* ordered Cs0.125Rb0.5K0.375I [R-3m, No. 166]: r²SCAN+rVV10 theoretical band gap 4.42 eV
* LaMoO4 [C2/c, No. 15]: hybrid DFT (HSE06) theoretical band gap 1.44 eV